First-principles data

- CoPt2 [I41/amd]: MACE-MPA-0 (machine-learned potential) conventional cell volume 343.9 Å³, number of atoms in the cell 24
- Fe2Pd5 [C2/c, #15]: r²SCAN conventional cell volume 402.9 Å³, number of formula units Z 4
- Ta2Ni3Rh [Amm2]: PBEsol unit cell volume (Z = 2) 160.8 Å³
- BaMn2F8 [I422]: PBE+U volume of the unit cell 378.2 Å³, number of atoms in the cell 22
- Mo7Co [R-3m, #166]: SevenNet-0 (machine-learned potential) (remark: not the ground state) unit-cell volume (hexagonal axes, Z = 3) 369.4 Å³, volume per atom 15.39 Å³
- Ni6Zn5Ga [P2/m, #10]: r²SCAN unit cell volume (Z = 1) 139.4 Å³, volume per atom 11.62 Å³
- Hg2Cd2ZnSe5 [C2]: r²SCAN+rVV10 cell volume 545.6 Å³, number of formula units Z 2
- Sc2HfZrTi4Sb4 [Amm2, #38]: PET-OMat-S (machine-learned potential) cell volume V 498.1 Å³, number of formula units Z 2, volume per atom 20.75 Å³
- Sc2IF5 [Pbam]: r²SCAN cell volume (Z = 4) 668.5 Å³
- CeB2C2 [P4/mbm]: PBEsol volume of the conventional unit cell 105.2 Å³, number of formula units Z 2, volume per atom 10.52 Å³
- Sc4AuCBi [Cmcm]: r²SCAN cell volume (28 atoms) 574.8 Å³
- Hf2Zr2CN3 [P4mm]: optB88-vdW cell volume 97.75 Å³, number of formula units Z 1
- CaCo2SiSn [I4mm, #107]: r²SCAN+rVV10 unit-cell volume (10 atoms) 169.4 Å³
- Sc6ZnInC2 [P4/mmm, #123]: PBEsol unit cell volume (10 atoms) 180.3 Å³
- Sn2GeS6 [P-3m1, #164]: r²SCAN+rVV10 unit cell volume 197.4 Å³, number of formula units Z 1
- K3Ba6SbAs2O3 [C2/m, #12]: MACE-MPA-0 (machine-learned potential) unit cell volume 905.6 Å³, number of formula units Z 2
- SrCuBi [P-6m2, #187]: r²SCAN unit cell volume 84.23 Å³, number of formula units Z 1
- CaAl2Si2-type BaCd2As2 [P-3m1]: PET-OMat-S (machine-learned potential) cell volume (Z = 1) 142.3 Å³
- AuPuBr6 [C2/m, #12]: r²SCAN+rVV10 cell volume 502.2 Å³, number of formula units Z 2
- BaYTe2 [R-3m, #166]: r²SCAN unit cell volume (hexagonal axes) 423.9 Å³, number of atoms in the cell 12
- In5GaN6 [Cm, #8]: PBE conventional cell volume 367.9 Å³, number of atoms in the cell 24
- Sr3P4 [Fdd2, #43]: PBEsol unit-cell volume 1411 Å³, number of formula units Z 8, volume per atom 25.20 Å³
- Ga5N4P [R3m, #160]: GFN1-xTB (tight binding) cell volume (hexagonal axes, 30 atoms) 449.2 Å³
- Ta4HfNbC6 [Cmmm]: PBE unit cell volume 274.1 Å³, number of atoms in the cell 24